DFT results

tetragonal HfS (space group I4₁md); r2SCAN; S quadrupolar coupling constant CQ (absolute value) 3.11 MHz; highest zero-field quadrupole resonance frequency of the S nuclei 1.65 MHz
rhombohedral Al₂Ti₅V (space group R-3m); PBEsol; formation energy -0.2 eV atom⁻¹
cubic PuP₂O₇ (space group Pa-3); r2SCAN+U; modulus of the Pu atomic spin moment with SO coupling 3.38 μB; net spin magnetisation including spin-orbit coupling 3.83 μB per formula unit
rhombohedral Bi₂Sn₄P (space group R-3m); r2SCAN+rVV10; density of electronic states at εF 0.36 per eV per atom